## copper molybdenum oxide (Cu2MoO4) in Cmc2_1
r²SCAN+U results
mass per unit volume: 5.19 g/cm³
energy above the lowest-energy combination of other phases: 30 meV per atom

## copper palladium oxide (CuPdO2) in Pmna
r²SCAN+U results
mass per unit volume: 7.23 g/cm³
energy above the lowest-energy combination of other phases: -38 meV per atom